Computed values

formula	symmetry	expt.	functional	remark	result
U2SbN2	#139	density = 11.116 g/cm³ ((Na0.25Bi0.75)2O2Cl type, X-ray density)	r²SCAN	-	ρ 11 g/cm3
amorphous 81SiO2-19B2O3 (mol%)	-	-	r2SCAN+rVV10	a learned potential made the glass	mass density 2.133 g/cm3; modulus of elasticity in tension 51.257 GPa; avg. CN of cations 3.675; average bond length d_avg 1.554 Å; formation energy per atom (E_form) -2.835 eV per atom
InRuLa3	#194	-	r²SCAN	-	ρ 6.97 g/cm3; DOS at the Fermi level 0.488 per eV per atom
LiNi2O4	Imma	-	r2SCAN+U+rVV10	-	ρ 4.89 g/cm3; ΔE vs. competing phases 1 meV/atom